{"formula": "CuC5O2N2H3Br", "sg": "Pmc21", "xc": "r²SCAN+rVV10", "net magnetic moment of the monolayer [μB per formula unit]": 1, "layer thickness d (between outermost atomic centres) [Å]": 7.80, "interlayer spacing in the crystal [Å]": 6.40, "shortest interlayer contact [Å]": 2.77}
{"formula": "C10H12CuN2O8S2", "sg": "P21/c", "xc": "r²SCAN+rVV10", "net magnetic moment of the monolayer [μB per formula unit]": 1, "layer thickness d (between outermost atomic centres) [Å]": 6.99, "interlayer spacing in the crystal [Å]": 7.76, "shortest interlayer contact [Å]": 2.16}